rhombohedral FrRb2Ag3Sb2 in R-3m by HSE06 hybrid DFT -> computed direct band gap 1.806 eV
monoclinic Cs2NpBr4Cl2 in C2/m by r2SCAN+rVV10 -> E(VB) − E(VB−1) in the spin channel of the valence-band maximum 0.00 eV
γ-MnO(OH) in P21/c, at 600 K by r2SCAN+U -> lattice thermal conductivity κ_L of an individual 100 nm crystallite along the a axis 6.6 W/(m K), phonon thermal conductivity in the b direction inside one 100 nm grain 3.3 W/(m K), grain-interior phonon thermal conductivity parallel to c at 100 nm grain size 6.7 W/(m K)
tetragonal CrNiIr2 in I4/mmm by r2SCAN meta-GGA -> ⟨V_Bader⟩(Cr) 9.0 Å³, ⟨V_Bader⟩(Ni) 10.1 Å³, ⟨V_Bader⟩(Ir) 16.4 Å³
trigonal BaMg2N2 in P-3m1 by r2SCAN+rVV10 -> average volume per atom 16 Å3/atom
monoclinic NbNiPt in C2/c by PET-MAD-S 1.6 (machine-learned potential) -> lowest Γ-point phonon frequency excluding acoustic modes (imaginary reported as negative) 95.84 cm⁻¹
monoclinic Li4SeO5 in C2/c, Ca replacing Li, Wyckoff position 8f (0.11, 0.17, 0.44), at the chemical potential limit most favorable to the defect by r2SCAN with HSE06 band edges (remark: further charges may be stable) -> E_form (E_F at midgap) 1.76 eV
monoclinic AgS2 in C2/m by r2SCAN+rVV10 -> conduction-band effective mass at 3° from the normal to the (001) plane 0.22 mₑ, electron effective mass along b 0.25 mₑ, electron effective mass m_e* at 3° from a 1.2 mₑ
orthorhombic ZnCoSi2O6 in Pbca by r2SCAN+U -> electron effective mass along [100] 44 mₑ
monoclinic phosphorus nitride imide in P2/c by r2SCAN meta-GGA -> average on-site force constant of P 837 N/m, average on-site force constant of N 565 N/m, average on-site force constant of H 258 N/m
orthorhombic KNbV2O8 in Pnma by r2SCAN meta-GGA -> convex hull distance ΔE_hull 0.0 meV/atom, E_coh per atom 5.93 eV per atom, ρ 3.30 g/cm^3
titanite-type CaGe2O5 in C2/c, O vacancy, Wyckoff position 4e at (0, 0.07, 0.25) by r2SCAN with HSE06 band edges (remark: further charges may be stable) -> PL FWHM (300 K, hole capture, initial charge 0) 0.73 eV
rhombohedral Cs4CdNi3F12 in R-3m by r2SCAN+U -> T_ord (mean field) 17 K, T_CW 8.9 K, magnon bandwidth W 8.7 meV, speed of the fastest magnons 0.74 km s⁻¹
monoclinic TaMoIr10 in C2/m by SevenNet-0 (machine-learned potential) -> lowest Γ-point phonon frequency excluding acoustic modes (imaginary reported as negative) 42.79 cm⁻¹
rhombohedral PdCu4Cd4In in R3m by r2SCAN meta-GGA -> magnetization M 0.0 μB per atom
tetragonal CaYRh in I4mm by r2SCAN+rVV10 (remark: metallic, and in good metals electrons carry most of the heat) -> K/μ 2.30, P-wave velocity V_P 3.91 km s⁻¹, shear wave velocity 2.05 km s⁻¹, Debye sound velocity v_D 2.29 km s⁻¹, Θ_D 231 K, theoretical minimum κ_L 0.51 W/(m K)
La5GeS4 in I4/m by r2SCAN+rVV10 -> average imaginary part of the interband relative permittivity (800–2500 nm) 5.1
orthorhombic BaCrF5 in P212121 by r2SCAN+U and HSE06 (remark: signs depend on the cell's orientation) -> piezoelectric matrix element d14 (strain-charge form) 4.0 pC/N, piezoelectric matrix element d25 (strain-charge form) 0.0 pC/N, piezoelectric matrix element d36 (strain-charge form) 2.4 pC/N
orthorhombic HfCoSi3 in Cmmm by r2SCAN meta-GGA -> stiffness matrix element C11 288 GPa, stiffness matrix element C12 111 GPa, stiffness matrix element C13 92.8 GPa, stiffness matrix element C22 393 GPa, stiffness matrix element C23 88.4 GPa, stiffness matrix element C33 272 GPa
Pm-3m ZrIr3(110) on Pnma Sb2S3(100) by r2SCAN+rVV10 -> minimum distance across the interface d_min 2.28 Å, interfacial dipole shift -0.01 eV
monoclinic AsSeS in C2/m, conduction electrons by r2SCAN + spin-orbit coupling (remark: The undoped crystal's own electrons and holes change the coefficient by 10 μV/K or more up to 10¹⁹ per cm³ at 600 K and up to 10²⁰ at 900 K, and the second set's often at heavier doping and lower temperature too. Those values hang on the gap, and on giving electrons and holes the same relaxation time. r2SCAN usually makes a gap too narrow. HSE06 gives these bands a gap of 0.69 eV) -> max. power factor/τ (Seebeck magnitude ≥ 100 μV/K, T = 300 K) 4.8 ×10¹⁰ W/(m K² s), max. power factor/τ (Seebeck magnitude ≥ 100 μV/K, T = 600 K) 17 ×10¹⁰ W/(m K² s), max. power factor/τ (Seebeck magnitude ≥ 100 μV/K, T = 900 K) 38 ×10¹⁰ W/(m K² s)
rhombohedral MnFe4NiAl4 in R3m by r2SCAN meta-GGA -> ρ 5.90 g/cm^3, formation energy with respect to competing phases 69 meV/atom, E_coh per atom 4.36 eV per atom, electronic DOS g(E_F) 0.66 per eV per atom
cubic Co3Rh4O12 in Im-3 by r2SCAN+U -> on-site magnetic moment m_Rh 0.37 Bohr magnetons, on-site magnetic moment m_O 0.10 Bohr magnetons
orthorhombic cobalt(II) tellurite in Pnma by r2SCAN+U (remark: without LO-TO splitting) -> highest Γ-point phonon frequency 701 cm⁻¹